First-principles data

According to DFT-r2SCAN, intermetallic RuBe<sub>2</sub> (space group P6<sub>3</sub>/mmc) has an electron count per formula unit in the interstitial region of 1.34. At the DFT-r2SCAN level, intermetallic Sc<sub>3</sub>Al (space group P6<sub>3</sub>/mmc) shows an electron count per formula unit in the interstitial region of 0.47. According to DFT-r2SCAN, Sc2MgCoC (space group P4/mmm) has an electron count per formula unit in the interstitial region of 0.83. According to DFT-r2SCAN, Sc8C3ON3 (space group R-3m) has an electron count per formula unit in the interstitial region of 0.71. According to r2SCAN+rVV10, the barium chromium carbide BaCrC (space group P4/nmm) has an electron count per formula unit in the interstitial region of 0.10. At the DFT-r2SCAN level, Ca5Mg4 (space group I4/mmm) shows an electron count per formula unit in the interstitial region of 0.96. According to DFT-r2SCAN, intermetallic La<sub>4</sub>NiZn (space group F-43m) has an electron count per formula unit in the interstitial region of 0.02. At the DFT-r2SCAN level, intermetallic CaY<sub>2</sub>Ga<sub>2</sub> (space group P4/mbm) shows an electron count per formula unit in the interstitial region of 0.07. At the DFT-r2SCAN level, the strontium tin oxide Sr<sub>9</sub>Sn<sub>3</sub>O<sub>2</sub> (space group P-3m1) shows an electron count per formula unit in the interstitial region of 0.90. According to DFT-r2SCAN, Ca5Pt3 (space group I4/mcm) has an electron count per formula unit in the interstitial region of 0.04. At the DFT-r2SCAN level, intermetallic Y<sub>3</sub>MgAg (space group Cmcm) shows an electron count per formula unit in the interstitial region of 0.26. At the DFT-r2SCAN level, the scandium nitride Sc<sub>39</sub>N<sub>34</sub> (space group P-3m1) shows an electron count per formula unit in the interstitial region of 3.41. According to DFT-r2SCAN, the yttrium scandium carbide Y<sub>2</sub>ScC<sub>2</sub> (space group C2/m) has an electron count per formula unit in the interstitial region of 0.20. At the DFT-r2SCAN level, intermetallic MnRuBe<sub>4</sub> (space group F-43m) shows an electron count per formula unit in the interstitial region of 3.25. At the DFT-r2SCAN level, intermetallic Sc<sub>5</sub>Au<sub>3</sub> (space group P6<sub>3</sub>/mcm) shows an electron count per formula unit in the interstitial region of 0.05. According to DFT-r2SCAN, intermetallic Ba<sub>6</sub>MgIn (space group I4/mmm) has an electron count per formula unit in the interstitial region of 0.17. At the DFT-r2SCAN level, intermetallic Zr<sub>3</sub>Mo<sub>4</sub> (space group I4/mmm) shows an electron count per formula unit in the interstitial region of 0.03. At the DFT-r2SCAN level, intermetallic MgHf<sub>8</sub> (space group I4/mmm) shows an electron count per formula unit in the interstitial region of 0.15. At the DFT-r2SCAN level, intermetallic Sr<sub>8</sub>Ag (space group I4/mmm) shows an electron count per formula unit in the interstitial region of 0.25. At the DFT-r2SCAN level, intermetallic Sc<sub>12</sub>RuAl<sub>3</sub> (space group P4/mmm) shows an electron count per formula unit in the interstitial region of 0.56. At the DFT-r2SCAN level, La12Co6Zn (space group Im-3) shows an electron count per formula unit in the interstitial region of 0.59. According to DFT-r2SCAN, Sc<sub>2</sub>C (discandium carbide) (space group R-3m) has an electron count per formula unit in the interstitial region of 0.49.